Calculated properties

C4H5N3O2 [P1], at 4.5 GPa | rVV10 (remark: without LO-TO splitting) | ω_max(Γ) 3185 1/cm
PtMgCa2Ba [P4/mmm, No. 123] | r²SCAN | Ba magnetic moment 0.20 Bohr magnetons | Pt magnetic moment 0.10 Bohr magnetons
Bi3LaSe6 [P2_1/m, No. 11], Va_{Bi}, site 2e at 0.34 0.25 0.44 | r2SCAN+rVV10 with HSE06 band edges (remark: further charges may be stable) | (+/3+) CTL above the VBM 0.06 eV | (+/3+) CTL below the CBM 1.51 eV | (3-/+) CTL above the VBM 0.46 eV | (3-/+) CTL below the CBM 1.11 eV
Au5PdCa8 [I-4, No. 82] | r²SCAN (remark: metallic, and in good metals electrons carry most of the heat) | K/G 3.11 | longitudinal wave velocity 3.14 km/s | shear-wave speed cs 1.49 km/s | average acoustic velocity 1.68 km/s | Debye characteristic temperature 168 K | minimum lattice thermal conductivity 0.39 W/mK
TlPuBr4 [C2/m] | r2SCAN+rVV10 | E_exfol 11.1 meV/Å² | E_exf per atom 69 meV atom⁻¹ | depth of the monolayer valence band maximum below the vacuum level 6.00 eV | electron affinity of the monolayer 5.12 eV
In6P4SbAs [Cm], +1.5% biaxial strain in the (010) plane | GGA-PBEsol | energy relative to the unstrained structure 4.366 meV atom⁻¹ | average of the two in-plane principal stresses (tension taken as positive) 1.688 GPa
Al5Ir6V [Immm, No. 71] | r²SCAN | first-neighbor distance r(Ir–Al) 2.58 Å | first-neighbor distance r(V–Ir) 2.62 Å
Bi12TiO20 [I23] | HSE | HSE06 bulk modulus 56 GPa | shear modulus (HSE06) 27 GPa | Young's modulus calculated with HSE06 69 GPa
Co3CaSi4O12 [P1, No. 1] | r2SCAN+U | average electron effective mass 35.00 m0
Hf2N2Se [P6_3/mmc, No. 194], Se_{N} | r2SCAN with HSE06 band edges | (0/+) CTL above the VBM 1.46 eV | donor ionization energy (0/+) 0.01 eV
TiScN2 [R-3m, No. 166] | r²SCAN | rms displacement of Sc along c at 298 K 0.056 Å | root-mean-square displacement of scandium perpendicular to the c axis at 298 K 0.052 Å | rms displacement of Ti along c at 298 K 0.053 Å | root-mean-square displacement of titanium perpendicular to the c axis at 298 K 0.060 Å | rms displacement of N along c at 298 K 0.058 Å | root-mean-square displacement of nitrogen perpendicular to the c axis at 298 K 0.059 Å
AlGdCaO4 [I4mm, No. 107] | r²SCAN | first-neighbor distance r(Al–O) 1.83 Å | first-neighbor distance r(Ca–O) 2.26 Å | first-neighbor distance r(Gd–O) 2.26 Å
K6GaAs3 [P21/m] | r2SCAN+rVV10 | formation energy per atom -0.58 eV atom⁻¹
Li4TeO5 [P-1, No. 2], (1-13) slab, top layer Li4TeO5, then Li4TeO5 | r²SCAN | surface formation energy 1.10 J m⁻²
AlIrHfMg [F-43m, No. 216] | r²SCAN | dimensionless Fröhlich coupling strength for electrons 0.785 | electron polaron binding energy Ep 21 meV | polaronic electron mass 1.4 m0 | Frohlich coupling strength for holes 0.612 | binding energy E_pol of a hole polaron 17 meV | hole effective mass including the polaron correction 0.93 m0
PdNa2Se2 [Cmc2_1, No. 36] | r²SCAN | elastic stiffness constant C11 103 GPa | elastic stiffness constant C12 22.8 GPa | elastic stiffness constant C13 20.5 GPa | elastic stiffness constant C22 49.3 GPa | elastic stiffness constant C23 26.6 GPa | elastic stiffness constant C33 46.7 GPa
Bi5La9O5 [P4/n, No. 85] | r2SCAN+rVV10 | total DOS at the Fermi energy calculated with SOC 0.35 per eV per atom
ScNbSi2O8 [I-4m2], electrons | r2SCAN + SOC | thermopower at 300 K for a doping level of 1e+18 cm⁻³ -706 μV/K | thermopower at 300 K for a doping level of 1e+19 cm⁻³ -508 μV/K | thermopower at 300 K for a doping level of 1e+20 cm⁻³ -312 μV/K | thermopower at 300 K for a doping level of 1e+21 cm⁻³ -135 μV/K
Hf2RhZn [P4/mmm] | r²SCAN | average net Bader charge per Hf atom 1.40 e | average net Bader charge per Rh atom -1.74 e | average net Bader charge per Zn atom -1.06 e
TlCaMnCl5 [C2/c] | r2SCAN+U+rVV10 | E_hull 63 meV atom⁻¹ | density ρ 3.39 g cm⁻³ | formation energy E_f calculated with spin–orbit coupling (SOC) -1.863 eV atom⁻¹
CaTlIO6 [P-31c, No. 163] | r²SCAN | electric field gradient (EFG) Vzz at iodine nuclei 1.79 ×10²¹ V/m² | asymmetry parameter of the electric field gradient at I 0.00 | abs(CQ) for I 29.7 MHz | highest zero-field quadrupole resonance frequency of the I nuclei 8.91 MHz | electric field gradient (EFG) Vzz at oxygen nuclei 13.6 ×10²¹ V/m² | asymmetry parameter of the electric field gradient at O 0.68
Ga2Ag9Mg [P4/mmm, No. 123] | r²SCAN (remark: metallic, and in good metals electrons carry most of the heat) | K/G 4.14 | longitudinal wave velocity 3.68 km/s | shear-wave speed cs 1.57 km/s | average acoustic velocity 1.78 km/s | Debye characteristic temperature 206 K | minimum lattice thermal conductivity 0.57 W/mK
hexagonal Hf(0001)/cubic HfO2(111) interface | r2SCAN+rVV10 (remark: this method failed a lab check: work of separation) | work of separation (WoS) 2.10 J m⁻²
GaRh4MgSc2 [R-3m, No. 166] | r²SCAN | real part of the dielectric function at 633 nm -5.0 | imaginary dielectric function ε2(633 nm) 16